compound	space group	functional	result
L1₀-ordered AgAu	-	SevenNet-l3i5 (machine-learned potential)	unit cell volume (Z = 1) 36.08 Å³
HfWO5	I4mm	PET-OMat-S (machine-learned potential)	cell volume V (Z = 2) 277.1 Å³; volume per atom 19.80 Å³
3R-Ta$_2$CS$_2$	R$\bar{3}$m, No. 166	PBE+D3(BJ)	cell volume V (hexagonal axes) 231.0 Å³; number of formula units Z 3
jadeite (AlNaSi$_2$O$_6$)	-	PET-OMat-S+D3(BJ) (machine-learned potential)	cell volume V (40 atoms) 406.6 Å³
LaMgNO	Pmc2$_1$, No. 26	HSE06	cell volume 131.0 Å³; number of formula units Z 2
GaCaBa	P4/nmm, No. 129	r2SCAN	unit cell volume 219.1 Å³; number of formula units Z 2
HfPd2Ag	I4/mmm	HSE06	volume of the conventional unit cell 132.1 Å³; number of atoms in the cell 8
MoGe$_2$	Pnma, No. 62	HSE12	unit cell volume 184.7 Å³; number of atoms in the cell 12; volume per atom 15.39 Å³